trigonal VCuRb$_{2}$Cl$_{6}$ (P$\bar{3}$m1) by r2SCAN+U+rVV10 -> V$_{zz}$(Rb) 1.24 ×10²¹ V/m², η of the EFG at Rb 0.00, abs(C$_{Q}$) for Rb 3.99 MHz, highest Rb NQR frequency 1.99 MHz, V$_{zz}$(Cu) 6.86 ×10²¹ V/m², η of the EFG at Cu 0.00
trigonal ZnIr$_{2}$Ni$_{9}$ (0001) (P$\bar{3}$m1) by DFT-r2SCAN -> electron work function 5.08 eV
orthorhombic ScCd$_{2}$NaF$_{8}$ (Cmmm) by r2SCAN shifted to the HSE06 gap -> refractive index n (λ → ∞) 1.48, electronic contribution to the dielectric constant 2.18, real part of the complex refractive index at 589 nm 1.49, long-wavelength birefringence 0.035, optical birefringence at 589 nm 0.036, Abbe number (ν$_{d}$) 72
r-BS by DFT (LDA) -> calculated minimum vertical band gap 3.028 eV
monoclinic PuS$_{2}$Cl$_{2}$ (C2/m) by r2SCAN+rVV10 -> occupation n_6d per Pu atom 2.2, occupation n_5f per Pu atom 5.1, centroid of the occupied Pu 5f PDOS (E$_{VBM}$ = 0) -1.30 eV, occupation n_3p per S atom 4.1, centroid of the occupied S 3p PDOS (E$_{VBM}$ = 0) -2.76 eV, occupation n_3p per Cl atom 5.3
monoclinic CaN$_{2}$I$_{2}$ (C2/m) by DFT-HSE06 -> calculated direct gap E$_{g}$^dir 5.57 eV, calculated energy gap including spin-orbit interaction 4.53 eV, calculated lowest direct energy gap with spin–orbit effects 5.27 eV
Pm-3m KZnF3(110) on Fm-3m Ba2MgWO6(110), fit 2 by r2SCAN+rVV10 -> separation work 2.22 J m-2, d$_{min}$ (film–substrate) 2.01 angstrom, potential step due to the interface dipole 0.518 eV
monoclinic Cu$_{2}$Pt (C2/m) by DFT-r2SCAN -> DOS at E$_{F}$ 0.42 per eV per atom